kesterite-type copper magnesium tin selenide | r²SCAN | rms thermal displacement of Cu atoms parallel to c at 298 K: 0.135 Å | rms displacement of Cu perpendicular to c at 298 K: 0.141 Å | rms thermal displacement of Mg atoms parallel to c at 298 K: 0.120 Å | rms displacement of Mg perpendicular to c at 298 K: 0.122 Å | rms thermal displacement of Sn atoms parallel to c at 298 K: 0.102 Å | rms displacement of Sn perpendicular to c at 298 K: 0.102 Å